First-principles data

SnLi2I6 (P-31m, #162)
functional: r2SCAN+rVV10
energy above hull (E_hull): 7 meV/atom
atomisation energy per atom: 2.54 eV atom⁻¹
mass density: 4.77 g/cc
SOC-corrected formation energy: -0.817 eV atom⁻¹

IrRhCaP2 (P3221, #154)
functional: DFT-r2SCAN
energy above hull (E_hull): 0.0 meV/atom
atomisation energy per atom: 5.36 eV atom⁻¹
mass density: 7.44 g/cc
SOC-corrected formation energy: -1.065 eV atom⁻¹

RbH3As4O12 (P1, #1)
functional: DFT-r2SCAN
energy above hull (E_hull): 0.0 meV/atom
atomisation energy per atom: 3.99 eV atom⁻¹
mass density: 3.81 g/cc

C12H6Cl4 (C2/c)
functional: r2SCAN+rVV10
energy above hull (E_hull): 207 meV/atom
atomisation energy per atom: 5.13 eV atom⁻¹
mass density: 1.74 g/cc

TcRb3Cl7 (Cm, #8)
functional: r2SCAN+rVV10
energy above hull (E_hull): 90 meV/atom
atomisation energy per atom: 3.42 eV atom⁻¹
mass density: 2.98 g/cc

Hg3Rb2Te4 (Pbcn, #60)
functional: r2SCAN+rVV10
energy above hull (E_hull): 0.0 meV/atom
atomisation energy per atom: 2.15 eV atom⁻¹
mass density: 6.64 g/cc
SOC-corrected formation energy: -0.610 eV atom⁻¹

RhGaF6 (C2/m, #12)
functional: r2SCAN+rVV10
energy above hull (E_hull): 87 meV/atom
atomisation energy per atom: 4.07 eV atom⁻¹
mass density: 5.04 g/cc

BiScV2O8 (P-3m1)
functional: DFT-r2SCAN
energy above hull (E_hull): 84 meV/atom
atomisation energy per atom: 5.74 eV atom⁻¹
mass density: 4.55 g/cc
SOC-corrected formation energy: -2.498 eV atom⁻¹

Ag2CePbBr8 (P-1, #2)
functional: r2SCAN+rVV10
energy above hull (E_hull): 43 meV/atom
atomisation energy per atom: 3.24 eV atom⁻¹
mass density: 5.27 g/cc
SOC-corrected formation energy: -1.081 eV atom⁻¹

ZrLa2CaO6 (R-3, #148)
functional: DFT-r2SCAN
energy above hull (E_hull): 39 meV/atom
atomisation energy per atom: 6.88 eV atom⁻¹
mass density: 5.64 g/cc

Rb3CeSc2S6 (C2/m)
functional: r2SCAN+rVV10
energy above hull (E_hull): 22 meV/atom
atomisation energy per atom: 4.85 eV atom⁻¹
mass density: 3.63 g/cc

Na3EuP2O8 (C2/m, #12)
functional: DFT-r2SCAN
energy above hull (E_hull): 11 meV/atom
atomisation energy per atom: 5.13 eV atom⁻¹
mass density: 3.95 g/cc

BaBr4 (P-1)
functional: r2SCAN+rVV10
energy above hull (E_hull): 25 meV/atom
atomisation energy per atom: 3.14 eV atom⁻¹
mass density: 4.62 g/cc

RbYSe2O8 (P-3m1, #164)
functional: DFT-r2SCAN
energy above hull (E_hull): 22 meV/atom
atomisation energy per atom: 4.40 eV atom⁻¹
mass density: 3.42 g/cc

Li4Y3SbS8 (R-3m)
functional: DFT-r2SCAN
energy above hull (E_hull): 14 meV/atom
atomisation energy per atom: 4.58 eV atom⁻¹
mass density: 3.41 g/cc
SOC-corrected formation energy: -1.772 eV atom⁻¹

VCu2O5 (Pnnm, #58)
functional: DFT-r2SCAN
energy above hull (E_hull): 53 meV/atom
atomisation energy per atom: 4.77 eV atom⁻¹
mass density: 4.13 g/cc

AuRb6Cl4 (Cmcm, #63)
functional: r2SCAN+rVV10
energy above hull (E_hull): 62 meV/atom
atomisation energy per atom: 2.92 eV atom⁻¹
mass density: 3.33 g/cc
SOC-corrected formation energy: -1.640 eV atom⁻¹

Hg3SiSe2F6 (P-3m1, #164)
functional: r2SCAN+rVV10
energy above hull (E_hull): 84 meV/atom
atomisation energy per atom: 3.47 eV atom⁻¹
mass density: 7.10 g/cc
SOC-corrected formation energy: -1.991 eV atom⁻¹

UK4O5 (P-1, #2)
functional: DFT-r2SCAN
energy above hull (E_hull): 0.0 meV/atom
atomisation energy per atom: 4.78 eV atom⁻¹
mass density: 4.39 g/cc
SOC-corrected formation energy: -2.496 eV atom⁻¹

SmSbO4 (P21/c, #14)
functional: DFT-r2SCAN
remark: 4f levels left out
energy above hull (E_hull): 0.0 meV/atom
mass density: 7.16 g/cc
SOC-corrected formation energy: -2.581 eV atom⁻¹

C12H12AgNO3S (P21, #4)
functional: r2SCAN+rVV10
energy above hull (E_hull): 219 meV/atom
atomisation energy per atom: 4.87 eV atom⁻¹
mass density: 2.04 g/cc

Ta3VP6O24 (P1, #1)
functional: r2SCAN+U
energy above hull (E_hull): 0.0 meV/atom
mass density: 4.03 g/cc
SOC-corrected formation energy: -2.771 eV atom⁻¹

C12H26Br2N2O2 (P-1)
functional: r2SCAN+rVV10
energy above hull (E_hull): 114 meV/atom
atomisation energy per atom: 4.20 eV atom⁻¹
mass density: 1.71 g/cc

NpInLi2O6 (R3, #146)
functional: DFT-r2SCAN
energy above hull (E_hull): 77 meV/atom
atomisation energy per atom: 5.03 eV atom⁻¹
mass density: 6.61 g/cc
SOC-corrected formation energy: -2.374 eV atom⁻¹